{"compound": "Ba2Co2O5", "space_group": "Ima2", "method": "r²SCAN+U", "density [g/cm³]": 5.84, "states at Fermi level [per eV per atom]": 0.19}